First-principles data

Formula  Symmetry  System  Theory  Remark  Result
CaNi2Fe(PO4)3  Imma, orthorhombic  Ca diffusing interstitially, ion charge: 2, path: the easiest  HSE06 on a learned potential's paths  -  activation barrier for hopping 0.26 eV
BaCa2Bi2O7  I4/mmm, tetragonal  -  DFT (r2SCAN)  has imaginary modes; without LO-TO splitting  top zone-centre optical mode 499 cm⁻¹
MoW3  P4/mmm, tetragonal  -  AM05  -  cell volume per atom 15.6 Å^3/atom
B8P6SbAs  Amm2, orthorhombic  -3.6% uniaxial deformation along [001]  evGW0@PBEsol  -  calculated band gap 1.01 eV
C4S2F12  P21/c  -  r2SCAN+D4  -  cell volume per atom 12.6 Å^3/atom
Rb3CaMn2Cl9  P-3m1, trigonal  -  r2SCAN+U+rVV10  -  zz component of the Ca electric-field-gradient tensor in its principal axis system -0.22 ×10²¹ V/m²; Ca quadrupolar asymmetry parameter ηQ 0.00; size of the Ca NMR quadrupolar coupling CQ 0.215 MHz; highest ν_NQR(Ca) 0.046 MHz; zz component of the Mn electric-field-gradient tensor in its principal axis system 0.098 ×10²¹ V/m²; Mn quadrupolar asymmetry parameter ηQ 0.00
2H-TaS2  P63/mmc, hexagonal  under biaxial strain of +3% in the (0001) plane  rVV10  -  min. optical phonon freq. at Γ (imag. as negative) 26.04 cm⁻¹
Mg3Ir4Sn  Pmmm, orthorhombic  -  DFT (r2SCAN)  -  bulk modulus K 174 GPa